| Formula | Space group | Functional | Result |
|---|---|---|---|
| MgNi2Bi | P-3 | r2SCAN+rVV10 | unit-cell volume (Z = 8) 560.6 Å³ |
| potassium mercury fluoride (KHg2F5) | P2_1/c | r2SCAN | unit-cell volume (32 atoms) 466.9 Å³ |